Computed values

compound  symmetry  functional  result
FeB-type YPt  -  r²SCAN  compliances at 0 K (S11) 14.4 1/TPa; compliances at 0 K (S22) 15.6 1/TPa; compliances at 0 K (S33) 11.6 1/TPa; compliances at 0 K (S12) -7.53 1/TPa; compliances at 0 K (S13) -1.88 1/TPa; compliances at 0 K (S23) -6.76 1/TPa
LaLuO₃  Pnma  r²SCAN  compliances at 0 K (S11) 5.11 1/TPa; compliances at 0 K (S22) 6.08 1/TPa; compliances at 0 K (S33) 5.30 1/TPa; compliances at 0 K (S12) -1.56 1/TPa; compliances at 0 K (S13) -1.66 1/TPa; compliances at 0 K (S23) -1.72 1/TPa
LaGe  Cmcm  r²SCAN  compliances at 0 K (S11) 14.0 1/TPa; compliances at 0 K (S22) 21.3 1/TPa; compliances at 0 K (S33) 10.9 1/TPa; compliances at 0 K (S12) -8.19 1/TPa; compliances at 0 K (S13) -2.54 1/TPa; compliances at 0 K (S23) -4.41 1/TPa
BaZnO₂  P3₁21  r²SCAN  compliances at 0 K (S11 + S12) 7.14 1/TPa; compliances at 0 K (S13) -3.64 1/TPa; compliances at 0 K (S33) 11.3 1/TPa
alpha-AlF₃  -  r²SCAN  compliances at 0 K (S11 + S12) 16.2 1/TPa; compliances at 0 K (S13) -2.79 1/TPa; compliances at 0 K (S33) 6.37 1/TPa